With r²SCAN, we obtain for rhombohedral Sc4Co2PtZn (space group R-3m) a main component Vzz of the EFG tensor at Co of -0.55 ×10²¹ V/m², a Co-site field-gradient asymmetry parameter of 0.40, a magnitude of e²qQ/h at the Co site of 5.60 MHz, a highest NQR transition frequency for Co of 1.18 MHz, a main component Vzz of the EFG tensor at Zn of -0.90 ×10²¹ V/m² and a Zn-site field-gradient asymmetry parameter of 0.84. Calculations on C5H6AgNO3 (space group P21) with r2SCAN+rVV10 yield a m*_DOS (electrons) of 2.7 m₀, an effective conduction band density of states (300 K) of 1.1e+20 cm^-3, a splitting between the lowest and second-lowest conduction bands of 0.00 eV, a mh* of 13 m₀, a mh* (DOS) of 11 m₀ and a NV (300 K) of 9.3e+20 cm^-3. Calculations on tetragonal Sr5AuZn2 (space group I4/mcm) with r²SCAN yield a real relative permittivity (n² − k²) at 633 nm of -8.5 and an ε2 at 633 nm of 10. With GGA-PBEsol, we obtain for tetragonal Ce2FeRuSi2 (space group P-4m2) a net magnetic moment μ of 0.07 Bohr magnetons per atom. Calculations on a (011)-oriented orthorhombic ZnSnAsP surface (space group I212121) with r²SCAN yield a γ_surf of 0.74 J/m^2. With r²SCAN, we obtain for Pt2AgSi4 (space group R-3m) a volume-normalised absorption cross-section of a small spherical particle in water over 400–700 nm of 21 μm²/μm³ and a volume-normalised absorption cross-section of a small spherical particle in water over 700–1350 nm of 5.5 μm²/μm³. With r²SCAN, we obtain for tetragonal MgZn3S4 (space group I-42m) an average energy of the polar longitudinal-optic modes of 44 meV. Calculations on orthorhombic Ta4IrZn3 (space group Pmmm) (in the Hf4IrZn3 lattice) with r²SCAN yield a calculated bandgap of 0.00 eV.